{"compound": "VMoB2", "space_group": "Pmc21, No. 26", "method": "PBEsol", "conventional cell volume [Å³]": 76.40, "number of atoms in the cell": 8}